DFT results

According to r²SCAN+SOC, Mn₂PtTe₆ in No. 162 has an orbital moments (spins along c, Mn) of 0.046 μB and an orbital moments (spins along [1 −1 0], Mn) of 0.044 μB.
At the DFT-r2SCAN level, Sc₅ZrNi₄ in No. 123 shows a mean Bader charge (Sc) of 1.41 e, a mean Bader charge (Zr) of -0.74 e and a mean Bader charge (Ni) of -1.57 e.
At the DFT-HSE06 level, LiBiZnF6 in P-31c shows a computed least direct gap of 6.44 eV, a computed band gap with spin-orbit coupling of 5.12 eV and a computed least direct gap with spin-orbit coupling of 5.22 eV.
At the r²SCAN+U level, ErNiNpO₆ in No. 163 (remark: 4f levels left out) shows a computed band gap of 0.90 eV.